Task: estimate the r2SCAN+D3(BJ) result for α-quartz SiO2 (P3221).
Answer: volume of the unit cell 111.3 Å³, number of formula units Z 3 and volume per atom 12.37 Å³

Q: What does r2SCAN+D3(BJ) give for TaPt2SSe5 (Cm)?
A: The unit cell volume (Z = 2) is 393.3 Å³.

Task: estimate the PET-MAD-S 1.6 (machine-learned potential) result for W2CoIr (Pmma).
Answer: unit cell volume (16 atoms) 223.6 Å³

Task: estimate the MACE-MPA-0 (machine-learned potential) result for Ba2TiRuO6 (Fm-3m).
Answer: volume of the unit cell 529.7 Å³, number of atoms in the cell 40 and volume per atom 13.24 Å³

Task: estimate the GGA-PBEsol result for NaI2 (C2/m).
Answer: cell volume (Z = 4) 457.2 Å³

Q: What does GGA-PBEsol give for Zr6NiBi2 (P-62m)?
A: The unit-cell volume is 193.5 Å³ and the number of formula units Z is 1.

Q: What does PET-OMAD-S+D3(BJ) (machine-learned potential) give for In3Al3Sb2As4 (P3m1)?
A: The cell volume is 320.6 Å³ and the number of formula units Z is 1.

Q: What does revTPSS give for La4Sb2Te (I-42d)?
A: The cell volume is 891.8 Å³ and the number of atoms in the cell is 28.

Task: estimate the r2SCAN+rVV10 result for B4P3N (Imm2).
Answer: volume of the conventional unit cell 233.5 Å³ and number of formula units Z 2

Task: estimate the r2SCAN+D3(BJ) result for C18H10S2 (P21/c).
Answer: cell volume 616.0 Å³, number of formula units Z 2 and volume per atom 10.27 Å³

Q: What does GGA-PBEsol give for MgFePt2 (P4/mmm) (remark: doubtful: it relaxed to a cell whose proportions differ from the given one's by over 8%)?
A: The volume of the conventional unit cell (4 atoms) is 57.60 Å³.

Q: What does r²SCAN give for Pd5SbGe (P4/mmm)?
A: The unit cell volume (7 atoms) is 113.6 Å³ and the volume per atom is 16.23 Å³.

Task: estimate the HSE result for CaAsP2 (P-1).
Answer: cell volume V (8 atoms) 169.5 Å³

Task: estimate the HSE result for MgBeSn2P4 (I-4).
Answer: unit-cell volume 355.0 Å³, number of atoms in the cell 16 and volume per atom 22.19 Å³

Task: estimate the r²SCAN result for LaCdSb2 (P4/nmm).
Answer: unit cell volume 226.4 Å³ and number of formula units Z 2

Task: estimate the GGA-PBEsol result for CsCl-type MgTl.
Answer: unit-cell volume 47.34 Å³ and number of atoms in the cell 2

Q: What does r²SCAN give for Tm2NiPd3Sn2 (Pn-3m)?
A: The volume of the conventional unit cell (Z = 2) is 289.3 Å³.

Task: estimate the GGA-PBEsol result for Cs3GaCl6 (Fm-3m).
Answer: unit cell volume 1352 Å³ and number of atoms in the cell 40

Task: estimate the GGA-PBEsol result for Sr3WO6 (R-3).
Answer: cell volume V (hexagonal axes, Z = 6) 948.9 Å³

Task: estimate the SevenNet-l3i5 (machine-learned potential) result for Lu2TiO5 (C2/c).
Answer: conventional cell volume 407.6 Å³ and number of atoms in the cell 32

Q: What does MACE-MPA-0 (machine-learned potential) give for SnSiO4 (I41/a)?
A: The unit cell volume is 241.9 Å³, the number of atoms in the cell is 24 and the volume per atom is 10.08 Å³.

Q: What does HSE12s+SOC give for Hg2Zn5Se7 (I-4m2)?
A: The unit-cell volume (Z = 2) is 693.0 Å³.

Task: estimate the GGA-PBEsol result for Mo4WAl (C2/m).
Answer: cell volume 182.8 Å³ and number of formula units Z 2

Q: What does r²SCAN give for Mo3Fe2SiC (Fd-3m)?
A: The conventional cell volume (112 atoms) is 1376 Å³.

Q: What does SevenNet-0 (machine-learned potential) give for scheelite LaNbO4?
A: The volume of the conventional unit cell is 348.6 Å³, the number of atoms in the cell is 24 and the volume per atom is 14.53 Å³.

Task: estimate the PET-OMat-S (machine-learned potential) result for VMnAl2 (P4/mmm).
Answer: volume of the unit cell (4 atoms) 55.25 Å³ and volume per atom 13.81 Å³

Q: What does PET-OMat-S+D3(BJ) (machine-learned potential) give for SnPt2S3Se3 (P3m1) (remark: doubtful: it relaxed to a cell whose proportions differ from the given one's by over 8%)?
A: The unit cell volume is 181.1 Å³, the number of atoms in the cell is 9 and the volume per atom is 20.12 Å³.

Task: estimate the GGA-PBEsol result for CoPt2Si3 (P21/m).
Answer: unit-cell volume 158.7 Å³ and number of formula units Z 2

Task: estimate the rVV10 result for Hf2SiPTe2 (P-4m2).
Answer: cell volume V 138.4 Å³ and number of formula units Z 1

Task: estimate the r²SCAN result for TiPt3 (Pmmn).
Answer: conventional cell volume 120.9 Å³, number of formula units Z 2 and volume per atom 15.11 Å³

Task: estimate the AM05 result for Ge2Si3C3 (P3m1).
Answer: cell volume V 102.2 Å³ and number of atoms in the cell 8

Q: What does PET-OMat-S+D3(BJ) (machine-learned potential) give for YCuTe2 (P-3m1)?
A: The cell volume V (Z = 1) is 98.82 Å³.